First-principles data

Task: estimate the GGA-PBEsol result for Lu2GaAlO6 (Cm).
Answer: conventional cell volume 247.8 Å³ and number of formula units Z 2

Task: estimate the BLYP result for ScTiNi4Al2 (P4/mmm).
Answer: unit-cell volume (8 atoms) 110.9 Å³ and volume per atom 13.86 Å³

Q: What does GGA-PBE give for ZrGeSi2O8 (Pm)?
A: The unit cell volume is 116.2 Å³ and the number of atoms in the cell is 12.

Q: What does r²SCAN+rVV10 give for GaSnTe (R-3m)?
A: The conventional cell volume (hexagonal axes, 18 atoms) is 578.9 Å³.

Q: What does PET-MAD-S 1.6 (machine-learned potential) give for Ba2Ag4SnGe3 (Amm2)?
A: The volume of the unit cell is 478.1 Å³, the number of formula units Z is 2 and the volume per atom is 23.90 Å³.

Task: estimate the r2SCAN meta-GGA result for BaPdN (P42/mmc).
Answer: cell volume (Z = 2) 126.1 Å³

Q: What does GFN1-xTB (tight binding) give for AgCuCl2 (R-3m)?
A: The unit cell volume (hexagonal axes) is 226.8 Å³, the number of atoms in the cell is 12 and the volume per atom is 18.90 Å³.

Task: estimate the r²SCAN+D3(BJ) result for TaMoSe4 (Pm).
Answer: unit cell volume (6 atoms) 126.5 Å³

Q: What does r²SCAN+rVV10 give for Ra7Ti8O24 (Pm-3m)?
A: The unit cell volume (39 atoms) is 519.9 Å³.

Task: estimate the r2SCAN meta-GGA result for MgTiS3 (P1).
Answer: unit cell volume (Z = 2) 200.1 Å³

Q: What does HSE06 hybrid DFT give for BaIr2Cu (R3m)?
A: The unit cell volume (hexagonal axes) is 270.5 Å³ and the number of formula units Z is 3.

Task: estimate the GGA-PBEsol result for Ti2Mn3Si (P63/mmc).
Answer: cell volume 148.3 Å³, number of atoms in the cell 12 and volume per atom 12.36 Å³

Task: estimate the r²SCAN+rVV10 result for Cr3Bi2 (R-3m).
Answer: unit cell volume (hexagonal axes) 542.5 Å³ and number of atoms in the cell 30

Task: estimate the r2SCAN meta-GGA result for Ru4Ir4Ni (I4/mmm).
Answer: volume of the conventional unit cell 243.9 Å³, number of formula units Z 2 and volume per atom 13.55 Å³

Task: estimate the HSE06 hybrid DFT result for NbMoAl6 (P4/mmm).
Answer: unit-cell volume (8 atoms) 122.1 Å³ and volume per atom 15.26 Å³

Q: What does r2SCAN meta-GGA give for Sc3Ir2In3 (P-62m)?
A: The conventional cell volume is 157.8 Å³ and the number of formula units Z is 1.